DFT results

DFT (r2SCAN) run on Ce₆CdSi₂S₁₄ (space group P3) finished: energy above the convex hull = 0.0 meV atom⁻¹, cohesive energy (E_coh) = 5.18 eV per atom, ρ = 4.56 g/cc
DFT (r2SCAN) run on Sc₂SiS (space group Cmcm) finished: stiffness coefficient c44 = 50.8 GPa, stiffness coefficient c55 = 112 GPa, stiffness coefficient c66 = 60.9 GPa
r2SCAN shifted to the HSE06 gap run on K2(N3)Cl (space group P4/mbm) finished: refractive index in the long-wavelength limit = 1.68, high-frequency relative permittivity = 2.83, refractive index n (λ = 589 nm) = 1.71, Δn(λ → ∞) = 0.240, birefringence (λ = 589 nm) = 0.266, Abbe number Vd = 31
DFT (r2SCAN) run on KAgGaF6 (space group C2) finished: V/N = 16.4 Å3/atom
DFT (r2SCAN) run on SrRh₅As₂ (space group Immm) finished: plasma energy ħω_p = 3.48 eV, RMS Fermi velocity = 3.92 ×10⁵ m/s, ρλ = 17.6 ×10⁻¹⁶ Ω m², lowest plasma frequency ωp = 3.08 eV, largest principal value of ωp = 3.87 eV, ρλ product along the best axis = 14.8 ×10⁻¹⁶ Ω m²
DFT (r2SCAN) run on winstanleyite (titanium tellurite) finished: electron–LO-phonon coupling constant αe = 3.96, electron polaron binding energy Ep = 246 meV, Fröhlich coupling constant α for holes = 8.38, effective LO phonon energy ħω_LO = 59 meV
r2SCAN + SOC run on KRhF4 (space group C2/c) finished: spin splitting ΔEVB = 0.00 meV, linear spin-splitting coefficient for holes = 0.00 eV Å, conduction-electron spin splitting = 0.00 meV, coefficient α of the linear-in-k spin splitting in the conduction band = 0.00 eV Å
r2SCAN+rVV10 run on CdClF (space group R3̄m) finished: exfoliation energy = 12.8 meV/Å², energy of exfoliation = 27 meV atom⁻¹, exfoliation energy relative to a lower-energy bulk stacking = 13.2 meV/Å², ionisation energy of the monolayer = 8.51 eV, electron affinity EEA of the free-standing monolayer = 4.59 eV
DFT (r2SCAN) run on Sc₂InN₃ (space group P3̄m1) finished: heat of formation = -1.42 eV per atom
r2SCAN+rVV10 run on Nb2Se3S (space group P3m1) finished: modulus of rigidity (G) = 27.9 GPa, Young's modulus E = 69.8 GPa, Poisson's coefficient ν = 0.25, ρ = 5.82 g/cc, bulk modulus = 35.6 GPa, AU = 3.7
r2SCAN+rVV10 run on ordered Rb₀.₅Na₀.₅YCl₄ (space group P2/m) finished: electron effective mass along [010] = 0.67 m0, me* at 9° from a = 12 m0
DFT (r2SCAN) run on ordered AgGaTe₀.₅Se₁.₅ (space group C2) finished: heat of formation = -0.48 eV per atom
DFT (PBEsol) run on Sr₃Sc₂O₇ (space group I4/mmm) (remark: without LO-TO splitting) finished: highest phonon wavenumber at q = 0 (without LO–TO splitting) = 585 cm^-1
DFT (r2SCAN) run on Rb3Ti8O8N4 (space group P-3m1) (remark: with most of the surface rearranged) finished: weighted surface energy of the Wulff shape = 0.41 J/m², area fraction of the dominant facet family in the Wulff shape = 65 %, flatness of the Wulff construction = 4.07, elongation of the Wulff shape = 1, ΔEf (5 nm particle) = -2.425 eV per atom
DFT (LDA) run on tin disulfide (space group R3̄m), +1.2% uniaxial strain parallel to [11̄00] finished: calculated direct band gap = 1.228 eV; vs expt.: unstrained SnS2 (CdI2 type, P-3m1): smallest direct gap 2.88 eV (single crystal, forbidden direct transitions, optical absorption)
r2SCAN+rVV10 run on EuHI (space group P4/nmm) finished: Pugh's ductility index (B/G) = 1.42, longitudinal wave velocity = 2.68 km/s, speed of sound (transverse waves) = 1.61 km/s, average acoustic velocity = 1.79 km/s, Debye characteristic temperature = 183 K, minimum phonon thermal conductivity = 0.39 W/m·K
DFT (r2SCAN) run on Mn₄Fe₃Al (space group Immm) finished: heat of formation = -0.04 eV per atom
r2SCAN+U run on CaNiSi₂O₆ clinopyroxene finished: n-type DOS effective mass = 17 m0, effective density of states for electrons at T = 300 K = 1.7e+21 cm⁻³, E(next same-spin CB) − E(lowest CB) = 0.00 eV, hole effective mass mh* = 6.1 m0, mh* (DOS) = 7.3 m0, hole effective density of states (Nv) at 300 K = 4.9e+20 cm⁻³
DFT (r2SCAN) run on Sr₂Ir₂Zn₃Ga (space group Cm) finished: heat of formation = -0.42 eV per atom
r2SCAN with HSE06 band edges run on wurtzite zinc selenide (space group P6₃mc), As_Se center, under the most favorable growth conditions for the defect (remark: further charges may be stable) finished: formation energy at the VBM for charge state +3 = 1.64 eV, formation energy at the VBM for charge state +1 = 1.08 eV, formation energy at the VBM for charge state 0 = 0.99 eV, formation energy at the VBM for charge state -1 = 1.69 eV
DFT (r2SCAN) run on HfRhAu₂ (space group P4/nmm) finished: V/N = 17.1 Å3/atom
r2SCAN with HSE06 band edges run on BaHf(BO₃)₂ (space group R3̄c), V_B center (remark: further charges may be stable) finished: no. of unpaired electrons for defect charge +2 = 1, no. of unpaired electrons for defect charge +1 = 0.00, no. of unpaired electrons for defect charge -1 = 0.00, no. of unpaired electrons for defect charge -2 = 1, no. of unpaired electrons for defect charge -3 = 0.00
r2SCAN + SOC run on iodosyl trifluoride (space group P2₁2₁2₁), holes finished: 300 K Seebeck coefficient when doped to 1e+18 carriers per cubic centimeter = 580 μV/K, 300 K Seebeck coefficient when doped to 1e+19 carriers per cubic centimeter = 382 μV/K, 300 K Seebeck coefficient when doped to 1e+20 carriers per cubic centimeter = 194 μV/K, 300 K Seebeck coefficient when doped to 1e+21 carriers per cubic centimeter = 64 μV/K
r2SCAN+rVV10 run on cubic barium oxide (100) with an anti-ThCr2Si2-type Gd₂BiO₂(001) overlayer, fit 2 finished: shortest film–substrate distance = 2.11 angstrom, interface dipole barrier = 2.25 eV